MgVF5 [P21/c] by r2SCAN + SOC => spin magnetisation 0.28 T
CoNi5Pt2 [C2/m] by r2SCAN + SOC => spin magnetisation 0.82 T
Ag6CuF8 [#12] by r2SCAN + SOC => spin magnetisation 0.05 T
YCo2Sb2 [I4/mmm] by r2SCAN + SOC => spin magnetisation 0.22 T
CrCo2ZnN [#123] by r2SCAN + SOC => spin magnetisation 0.88 T
FeSb2 [Pnnm] by r2SCAN + SOC => spin magnetisation 0.07 T
Fe2Ni7 [P-31m] by r2SCAN + SOC => spin magnetisation 1.28 T
La3Ni8Rh [#166] by r2SCAN + SOC => spin magnetisation 0.11 T
Fe6NiPd5 [#71] by r2SCAN + SOC => spin magnetisation 1.53 T
Fr2KGdCl6 [#225] by r2SCAN + SOC => spin magnetisation 0.23 T
Fe6GaSi [#123] by r2SCAN + SOC => spin magnetisation 1.81 T
Cu6FeSnS8 [#216] by r2SCAN + SOC => spin magnetisation 0.10 T